{"formula": "Mg3Pd2Pt", "sg": "P-3m1", "xc": "r2SCAN", "ħω_p (intraband, unscreened) [eV]": 6.20, "energy of the lowest plasmon mode [eV]": 15.02, "plasmonic quality factor −ε1/ε2 at 633 nm": 0.97, "solar absorptance αs (opaque) [%]": 25, "luminous transmittance of a 10 nm thick film [%]": 37, "width of the photon-energy range with hyperbolic dispersion [eV]": 0.00}
{"formula": "TiBe3", "sg": "R-3m", "xc": "r2SCAN", "ħω_p (intraband, unscreened) [eV]": 3.57, "minimum principal-axis bare plasma energy ħω_p,min [eV]": 3.48, "energy of the lowest plasmon mode [eV]": 18.76, "solar absorptance αs (opaque) [%]": 44, "luminous transmittance of a 10 nm thick film [%]": 25, "width of the photon-energy range with hyperbolic dispersion [eV]": 0.00}
{"formula": "Ir2CuB2", "sg": "I4/mmm", "xc": "r2SCAN", "ħω_p (intraband, unscreened) [eV]": 4.32, "minimum principal-axis bare plasma energy ħω_p,min [eV]": 1.36, "solar absorptance αs (opaque) [%]": 48, "luminous transmittance of a 10 nm thick film [%]": 20, "width of the photon-energy range with hyperbolic dispersion [eV]": 0.61, "average interband contribution to Im(ε) in the 800–2500 nm range": 11}
{"formula": "HfPt2Cu", "sg": "P4/mmm", "xc": "r2SCAN", "ħω_p (intraband, unscreened) [eV]": 5.20, "minimum principal-axis bare plasma energy ħω_p,min [eV]": 3.42, "interband absorption edge [eV]": 0.46, "solar absorptance αs (opaque) [%]": 48, "luminous transmittance of a 10 nm thick film [%]": 18, "width of the photon-energy range with hyperbolic dispersion [eV]": 0.20}
{"formula": "Sc2IrAuC", "sg": "P4/mmm", "xc": "r2SCAN", "ħω_p (intraband, unscreened) [eV]": 4.02, "minimum principal-axis bare plasma energy ħω_p,min [eV]": 3.69, "energy of the lowest plasmon mode [eV]": 10.70, "solar absorptance αs (opaque) [%]": 47, "luminous transmittance of a 10 nm thick film [%]": 34, "width of the photon-energy range with hyperbolic dispersion [eV]": 0.00}
{"formula": "Ca5PtGe2", "sg": "I4/mcm", "xc": "r2SCAN", "ħω_p (intraband, unscreened) [eV]": 1.69, "energy of the lowest plasmon mode [eV]": 11.95, "solar absorptance αs (opaque) [%]": 54, "luminous transmittance of a 10 nm thick film [%]": 34, "width of the photon-energy range with hyperbolic dispersion [eV]": 0.00, "average interband contribution to Im(ε) in the 800–2500 nm range": 22}
{"formula": "NbVP", "sg": "Pnma", "xc": "r2SCAN", "ħω_p (intraband, unscreened) [eV]": 4.16, "minimum principal-axis bare plasma energy ħω_p,min [eV]": 3.87, "energy of the lowest plasmon mode [eV]": 22.11, "plasmonic quality factor −ε1/ε2 at 633 nm": 0.06, "solar absorptance αs (opaque) [%]": 39, "luminous transmittance of a 10 nm thick film [%]": 20}
{"formula": "Y2ScCu3", "sg": "P4/mmm", "xc": "r2SCAN", "ħω_p (intraband, unscreened) [eV]": 5.02, "minimum principal-axis bare plasma energy ħω_p,min [eV]": 4.49, "energy of the lowest plasmon mode [eV]": 12.30, "plasmonic quality factor −ε1/ε2 at 633 nm": 0.47, "solar absorptance αs (opaque) [%]": 39, "luminous transmittance of a 10 nm thick film [%]": 49}